First-principles data

When an As1 S4 Sc6(0 0 1) slab (Cmcm) (S termination above Sc and ScAs) is calculated with DFT (r2SCAN), the E_vac − E_F is 3.98 eV.
When the (210) surface of Ti5Se4 (I4/m) is calculated with DFT (r2SCAN), the E_vac − E_F is 3.60 eV.
When the (010) surface of FeCo6 (C2/m) is calculated with DFT (r2SCAN), the E_vac − E_F is 4.87 eV.
When the (221) surface of LiCu3 (Pm-3m) is calculated with DFT (r2SCAN), the E_vac − E_F is 3.85 eV.